Simulation summary

## Na2TlInI6 [R3]
r2SCAN+rVV10 results
formation energy: -0.94 eV per atom

## TlNpSbO6 [Imma]
DFT-r2SCAN results
formation energy: -2.08 eV per atom

## ZrV14W [Cmmm]
DFT-r2SCAN results
formation energy: 0.04 eV per atom

## monoclinic tin(II) sulfate [P2$_{1}$/m, #11]
r2SCAN+rVV10 results
formation energy: -1.50 eV per atom
experiment: SnSO4 (Pnma): formation enthalpy = -887 kJ/mol

## rhombohedral intermetallic La$_{6}$Ru$_{2}$RhPt [R3, #146]
DFT-r2SCAN results
formation energy: -0.55 eV per atom

## B2 HoRh
r2SCANh results
formation energy: -1.06 eV per atom
experiment: formation enthalpy = -174 kJ/mol (298 K, high temperature calorimetry)

## trigonal RaSr$_{2}$MgSi$_{2}$O$_{8}$ [P$\bar{3}$m1, #164]
DFT-r2SCAN results
formation energy: -3.24 eV per atom

## monoclinic Sn$_{3}$BrCl$_{5}$ [C2/m, #12]
r2SCAN+rVV10 results
formation energy: -1.08 eV per atom

## MgGa2Te4 [P-42m]
DFT-PBEsol results
formation energy: -0.41 eV per atom

## TiZn2Si [P4/mmm]
DFT-r2SCAN results
formation energy: -0.33 eV per atom

## AlOF [Cmmm]
DFT-r2SCAN results
formation energy: -3.44 eV per atom

## Pt5PbGe [P4/mmm]
DFT-PBEsol results
formation energy: -0.23 eV per atom